We ran r2SCAN on Ag2F6GaTl [R-3, rhombohedral] and found that its Vzz(Tl) is 5.89 ×10²¹ V/m², its electric field gradient asymmetry η at the thallium nucleus is 0.00, its Vzz(Ag) is 7.35 ×10²¹ V/m², its electric field gradient asymmetry η at the silver nucleus is 0.00, its Vzz(Ga) is 0.129 ×10²¹ V/m² and its electric field gradient asymmetry η at the gallium nucleus is 0.00.
We ran r2SCAN on AcC2CsO6 [C2/c, monoclinic] and found that its Vzz(Cs) is -3.50 ×10²¹ V/m², its electric field gradient asymmetry η at the cesium nucleus is 0.80, its magnitude of CQ(Cs) is 0.291 MHz, its highest pure quadrupole resonance frequency of cesium is 0.058 MHz, its Vzz(Ac) is -14.2 ×10²¹ V/m² and its electric field gradient asymmetry η at the actinium nucleus is 0.83.